First-principles data

HSE06 gives Y<sub>2</sub>Pd<sub>5</sub>Si<sub>2</sub> (space group P4/mmm) a calculated band gap of 0.00 eV.